Calculated properties

We ran DFT-r2SCAN on YNiSn2 (space group Cmcm) and found that its unit cell volume is 349.8 Å³ and its number of atoms in the cell is 16.
When β-PtO2 (space group Pnnm) is calculated with SevenNet-0 (machine-learned potential), the unit cell volume is 67.82 Å³ and the number of atoms in the cell is 6.
When PdNiIn2Bi (space group P3m1) is calculated with DFT-r2SCAN, the unit cell volume (5 atoms) is 103.4 Å³.
When Cu2HgIn2Se3S2 (space group Cm) is calculated with DFT-r2SCAN, the unit cell volume (20 atoms) is 480.9 Å³.